Simulation summary

## VMoTiO6 (space group P-31c)
TASK results
remark: another spin order may be lower
total spin moment: 3.00 μB per formula unit